Compound	Case	Functional	Remark	Result
hafnium-silicon-oxygen glass (16.7 at.% Hf, 16.7 at.% Si and 66.7 at.% O)	hafnium-site lanthanum, site-averaged	HSE06	this method missed its lab check; a learned potential made the glass	E_vert(0→-1) referenced to the valence band maximum 3.53 eV; E_CBM − ε_vert(0→-1) 2.44 eV
aluminum-oxygen glass (40 at.% Al and 60 at.% O)	aluminum-site nickel, site-averaged	HSE06	this method missed its lab check; a learned potential made the glass	E_vert(-2→-1) referenced to the valence band maximum 3.26 eV; E_CBM − ε_vert(-2→-1) 2.20 eV